Computed values

Calculations on the a-Mg2Ta2O7–ML WS2 interface with r2SCAN with hybrid band edges (remark: a learned potential made the glass; this method failed its lab check) yield a CBO (Mg2Ta2O7 relative to WS2) of 1.782 eV and a VBO (barrier for holes) of 2.42 eV.
With r2SCAN+rVV10 with HSE06 band edges, we obtain for D88 Ti5Si3 (10-10) on top of rhombohedral AlF3 (01-12) (remark: this method failed a lab check: a barrier's change between two metals on one substrate) a Schottky barrier height for electrons of 3.25 eV and a Schottky barrier height for holes of 7.49 eV.
Calculations on Pm-3m TmTl(110) on Pm-3m Ca3PN(110) with r2SCAN+rVV10 with HSE06 band edges (remark: this method failed a lab check: a barrier's change between two metals on one substrate; 4f levels left out) yield a Schottky barrier height for electrons of 0.916 eV and a Schottky barrier height for holes of 0.702 eV.
Calculations on a film of TiPt8 on GaN (0001) with r2SCAN with HSE06 band edges (remark: this method failed its lab check) yield a Schottky barrier height for electrons of 1.91 eV and a Schottky barrier height for holes of 1.24 eV.
With r2SCAN+rVV10 with HSE06 band edges, we obtain for cubic TiN (100) on top of tetragonal MnF2 (110) (remark: this method failed a lab check: a barrier's change between two metals on one substrate) a Schottky barrier height for electrons of 1.89 eV and a Schottky barrier height for holes of 2.92 eV.
With r2SCAN with HSE06 band edges, we obtain for Yb3Ge5 on Si(111) a Schottky barrier height for electrons of 0.27 eV and a Schottky barrier height for holes of 0.85 eV.
With r2SCAN+rVV10 with HSE06 band edges, we obtain for Pb(111) on MgSiN2(010) (β-NaFeO2 structure) a Schottky barrier height for electrons of 2.79 eV.
Calculations on KCl (001) covered by Bi (0001) with r2SCAN+rVV10 with HSE06 band edges yield a Schottky barrier height for electrons of 3.14 eV.
With r2SCAN+rVV10 with HSE06 band edges, we obtain for rhombohedral Ti5Al2C3 (0001) on top of cubic SrTiO3 (100) (remark: this method failed a lab check: a barrier's change between two metals on one substrate) a Schottky barrier height for electrons of 0.08 eV and a Schottky barrier height for holes of 3.25 eV.
With r2SCAN+rVV10 with HSE06 band edges, we obtain for cubic LaSn3 (100) on top of rhombohedral BaSnF6 (01-12) (remark: this method failed a lab check: a barrier's change between two metals on one substrate) a Schottky barrier height for electrons of 0.805 eV and a Schottky barrier height for holes of 6.95 eV.
Calculations on amorphous Be0.8Si0.2O1.2 on monolayer WS2 with r2SCAN with hybrid band edges (remark: a learned potential made the glass; this method failed its lab check) yield a CBO (Be0.8Si0.2O1.2 relative to WS2) of 2.983 eV and a VBO (barrier for holes) of 3.281 eV.
With r2SCAN with HSE06 band edges, we obtain for a film of ZrN on AlSb (001) (remark: this method failed a lab check: a barrier's change between two contacts on one III–V crystal; this method failed a lab check: a barrier's change between two nitrides or other such compounds on Si or Ge) a Schottky barrier height for electrons of 1.23 eV and a Schottky barrier height for holes of 0.343 eV.
With r2SCAN+rVV10 with HSE06 band edges, we obtain for D88 Ti5Si3 (0001) on top of orthorhombic AgCu2PS4 (010) (remark: this method failed a lab check: a barrier's change between two metals on one substrate) a Schottky barrier height for electrons of 1.82 eV and a Schottky barrier height for holes of 0.68 eV.
Calculations on hexagonal Re (10-10) on top of cubic CaS (100) with r2SCAN+rVV10 with HSE06 band edges (remark: this method failed a lab check: a barrier's change between two metals on one substrate) yield a Schottky barrier height for electrons of 0.983 eV and a Schottky barrier height for holes of 2.41 eV.
Calculations on Pb-terminated PbTiO3 (100) covered by Pt (111) with r2SCAN+rVV10 with HSE06 band edges yield a Schottky barrier height for electrons of 2.14 eV.
With r2SCAN with HSE06 band edges, we obtain for Ag on InGaAs2(001) (remark: this method failed a lab check: a barrier's change between two contacts on one III–V crystal; this method failed a lab check: a barrier's change between two nitrides or other such compounds on Si or Ge) a Schottky barrier height for electrons of 0.06 eV and a Schottky barrier height for holes of 0.46 eV.